Computed values

DFT (LDA) predicts that ReCs2Cl6 (space group Fm-3m, no. 225) has a TDDFT reflectance at 58.4 nm of 12.9 %, a TDDFT reflectance at 30.4 nm of 0.36 %, an absorption length at 58.4 nm (TDDFT) of 9.3 nm and an absorption length at 30.4 nm (TDDFT) of 147.2 nm.